K3NaZr2O6 [C2/m] was studied in DFT-r2SCAN, where its volume equals 15 Å³ per atom.
P4/mmm TaRu(101) on P21/c Pt5Se4(10-2) was studied in r²SCAN+rVV10, where its work of separation equals 2.77 J/m², its shortest distance across equals 2.48 Å and its contact potential equals -0.65 eV.
Cs3NaMnCl6 [R-3c] was studied in r²SCAN+U+rVV10, where its field gradient Vzz (Cs) equals 5.08 ×10²¹ V/m², its field gradient's asymmetry (Cs) equals 0.95, its quadrupole coupling size (Cs) equals 0.421 MHz, its highest NQR line (Cs) equals 0.082 MHz, its field gradient Vzz (Na) equals -0.59 ×10²¹ V/m² and its field gradient's asymmetry (Na) equals 0.00.
Within r²SCAN + SOC, tetragonal cadmium zinc tin antimonide CdZnSn2Sb4 [No. 82] (remark: The undoped crystal's own electrons and holes change the coefficient by 10 μV/K or more up to 10¹⁹ per cm³ at 300 K, up to 10¹⁹ at 600 K and up to 10²⁰ at 900 K, and the second set's often at heavier doping and lower temperature too. Those values, of which some even have their sign reversed, hang on the gap, and on giving electrons and holes the same relaxation time. r2SCAN usually makes a gap too narrow) is found to have a undoped conductivity over relaxation time (300 K) of 0.38 ×10¹⁸ per Ω m s, a undoped conductivity over relaxation time (600 K) of 1.4 ×10¹⁸ per Ω m s and a undoped conductivity over relaxation time (900 K) of 3.5 ×10¹⁸ per Ω m s.